First-principles data

Cu8Ge (I4/mmm); DFT (r2SCAN); 11 component of the elastic stiffness tensor in Voigt notation: 253 GPa; 12 component of the elastic stiffness tensor in Voigt notation: 80.9 GPa; 13 component of the elastic stiffness tensor in Voigt notation: 135 GPa; 33 component of the elastic stiffness tensor in Voigt notation: 194 GPa; 44 component of the elastic stiffness tensor in Voigt notation: 75.1 GPa; 66 component of the elastic stiffness tensor in Voigt notation: 17.1 GPa
Y5Mg4Cu (P4/mmm); DFT (r2SCAN); shortest Y–Cu bond length: 3.06 Å; shortest Y–Mg bond length: 3.27 Å
Mo3S5Te (P3m1); rev-vdW-DF2 (remark: doubtful: it includes the strain energy of another functional's geometry); E_f: -0.65 eV/atom
YMg2Pd4Zn (R-3m); DFT (r2SCAN); bulk modulus K: 101 GPa
ordered In0.2Al0.6Ga0.2P0.2As0.8 (Cm); PBEsol0; cell volume per atom: 22.9 Å³ per atom
Ca2RuO4 (Pbca), at 600 K; DFT (r2SCAN); a-axis lattice thermal conductivity: 3.5 W m-1 K-1; phonon thermal conductivity along b: 3.4 W m-1 K-1; phonon thermal conductivity parallel to c: 3.5 W m-1 K-1
LaNi4Sb2 (P42/mnm); DFT (r2SCAN); spectral extent of optical hyperbolicity: 0.00 eV; average imaginary part of the interband relative permittivity (800–2500 nm): 32
W2IrRh (P4/mmm); PET-OMat-S (machine-learned potential); elastic stiffness constant C44: 198.2 GPa; Poisson's ratio (Hill): 0.274; longitudinal wave speed cL in a polycrystal: 5.360 km/s; isotropic aggregate VS: 2.992 km/s; θD^el: 401.5 K
Ca2In2O5 (I-42m); MACE-MPA-0 (machine-learned potential); elastic stiffness constant C44: 23.23 GPa; Poisson's ratio (Hill): 0.376; longitudinal wave speed cL in a polycrystal: 5.241 km/s; isotropic aggregate VS: 2.337 km/s; θD^el: 316.2 K
Sr2Sn2As2P (C2/m); r2SCAN+rVV10; 46 component of the elastic stiffness tensor in Voigt notation: 9.7 GPa
brownmillerite Sr2In2O5 (Ima2), interstitial O; r2SCAN with HSE06 band edges (remark: further charges may be stable); no. of unpaired electrons for defect charge 0: 0.00; no. of unpaired electrons for defect charge -1: 1; no. of unpaired electrons for defect charge -2: 0.00
LaMg10Pd2 (Fmmm); DFT (r2SCAN); resistivity–mean free path product along the worst axis: 20.6 ×10⁻¹⁶ Ω m²
Ni3Pd7 (C2/m); PBEsol+DMFT at 600 K with a fixed double counting, paramagnetic; Eg (DMFT, paramagnetic): 0.0 eV; instantaneous local moment from dynamical mean-field theory: 1.067 Bohr magnetons; long-time μ_loc (DMFT): 0.75 Bohr magnetons
SrCa6Ag2 (C2/m); DFT (r2SCAN); volume-normalised absorption cross-section of a small spherical particle in water over 400–700 nm: 76 μm²/μm³; volume-normalised absorption cross-section of a small spherical particle in water over 700–1350 nm: 5.3 μm²/μm³
EuCo2(AsO4)2 (R-3); r2SCAN+U; 11 component of the elastic stiffness tensor in Voigt notation: 180 GPa; 12 component of the elastic stiffness tensor in Voigt notation: 82.3 GPa; 13 component of the elastic stiffness tensor in Voigt notation: 45.5 GPa; 33 component of the elastic stiffness tensor in Voigt notation: 71.1 GPa; 44 component of the elastic stiffness tensor in Voigt notation: 43.0 GPa; 14 component of the elastic stiffness tensor in Voigt notation: -5.9 GPa
riotintoite (Al(SO4)(OH)·3H2O); r2SCAN+rVV10; cell volume per atom: 8.5 Å³ per atom
film of La(0001) [P63/mmc] on GaP(111)B [F-43m]; r2SCAN+rVV10; shortest nearest-neighbour distance across the interface: 2.89 Å
TaAl12 (Im-3); DFT (r2SCAN); wavelength of the reflectance dip: 540 nm; reflectance at the dip: 69 %
Hf2ON2 (I4/mmm), C on O's site, in the growth that favours it most; r2SCAN with HSE06 band edges; E_form (EF at midgap): 4.21 eV
YTa3N6 (P21/m), N vacancy, site 2e at 0.47 0.25 0.1, in equilibrium with the phases into which the crystal would decompose; r2SCAN with HSE06 band edges (remark: further charges may be stable); E_form (EF at midgap): -1.59 eV
HgZnTe2 (P-4m2), Li on Hg's site; r2SCAN+rVV10 with HSE06 band edges; acceptor ionization energy (−/0): 0.02 eV; (−/0) charge transition level below the CBM: 0.95 eV
Ag2AsPO6 (C2/m); PET-MAD-S 1.6 (machine-learned potential) (remark: without LO-TO splitting); ω_max(Γ): 1083 cm^-1
Ba2GeSe (Cmcm); r2SCAN+rVV10; average imaginary part of the interband relative permittivity (800–2500 nm): 4.9
Ga2AlSb3 (I-4m2), substitutional C on the Sb site, site 4f at 0 0.5 0.58, in the growth that favours it most; r2SCAN+rVV10 with HSE06 band edges; E_form (EF at midgap): 2.09 eV
ordered Ga0.5Al0.5Br2 (Pnna); r2SCAN+rVV10; absolute value of the nuclear quadrupole coupling constant of aluminum: 1.93 MHz; position of the highest-frequency peak in the aluminum NQR spectrum: 0.571 MHz
film of CaCl2(010) [Pnnm] on Cu2O(110) [Pn-3m]; r2SCAN+rVV10; shortest nearest-neighbour distance across the interface: 2.16 Å
Mg2B2O5 (P-1), Pm on Mg's site, site 2i at 0.23 0.21 0.35, in the growth that favours it most; r2SCAN with HSE06 band edges; formation energy E_f of the defect with charge +1 for a Fermi level at the top of the valence band: -2.77 eV; formation energy E_f of the defect with charge 0 for a Fermi level at the top of the valence band: 2.71 eV; formation energy E_f of the defect with charge -1 for a Fermi level at the top of the valence band: 8.20 eV; formation energy E_f of the defect with charge -2 for a Fermi level at the top of the valence band: 14.77 eV; formation energy E_f of the defect with charge -3 for a Fermi level at the top of the valence band: 21.07 eV
CaPtIrO6 (P-31c); DFT (r2SCAN); electron effective mass: 7.50 m_e
Nd2CoPtO6 (P21/c); r2SCAN+U; average on-site harmonic force constant for neodymium: 203 N/m; average on-site harmonic force constant for cobalt: 181 N/m; average on-site harmonic force constant for platinum: 642 N/m; average on-site harmonic force constant for oxygen: 183 N/m
GdWO4Cl (C2/m); DFT (r2SCAN); E_f: -2.81 eV/atom
BaNbV2O8 (C2/m); hybrid DFT (HSE06); calculated energy gap: 0.00 eV
V2MnRu (P4/mmm); DFT (r2SCAN); net spin moment: 0.06 Bohr magnetons per atom